At the r²SCAN level, rhombohedral Cr3C2 in R-3c shows an elastic constant (C11) of 332 GPa, an elastic constant (C12) of 111 GPa, an elastic constant (C13) of 131 GPa, an elastic constant (C33) of 348 GPa, an elastic constant (C44) of 137 GPa and an elastic constant (C14) of -7.2 GPa.